First-principles data

| Formula | Space group | System | Method | Remark | Result |
|---|---|---|---|---|---|
| Ta4MnCo | I422 | - | GGA-PBEsol | - | density of states within about 0.2 eV of the Fermi energy 1.083 states/eV per atom; Hill shear modulus 62.81 GPa; Young's modulus (Voigt–Reuss–Hill average) 172.9 GPa; C11 318.0 GPa; C12 208.3 GPa; C13 178.6 GPa |
| MgRu4Ga3 | R-3m | - | GGA-PBEsol | - | density of states within about 0.2 eV of the Fermi energy 1.011 states/eV per atom |
| AlBAsSb | R3m | - | r²SCAN+rVV10 | doubtful: the cell's symmetry or starting geometry may have kept it from a lower structure | density of states within about 0.2 eV of the Fermi energy 0.148 states/eV per atom |
| Cr5Al | P4/mmm | (101) slab, 5.5 Å film | GGA-PBEsol | doubtful | density of states within about 0.2 eV of the Fermi energy 0.949 states/eV per atom; near-E_F spin polarization -7.09 %; maximum spin magnetic moment on a single atom 2.320 μB |
| CoCu3Ti3Al | C222 | - | GGA-PBEsol | doubtful: the average over energy may be far from the value at the Fermi level itself, and can even change the other way | density of states within about 0.2 eV of the Fermi energy 0.940 states/eV per atom |
| BaIrAs2 | - | (001)-cut slab, about 11 Å thick (on the ordered crystal's own axes), with Co for the outermost Ir | HSE | - | density of states within about 0.2 eV of the Fermi energy 0.325 states/eV per atom |
| Ir2Rh | Immm | (001) slab, 8.1 Å film | r²SCAN+SOC | - | density of states within about 0.2 eV of the Fermi energy 1.269 states/eV per atom |
| ZrNbSiC | P-6m2 | - | HSE | - | density of states within about 0.2 eV of the Fermi energy 0.399 states/eV per atom |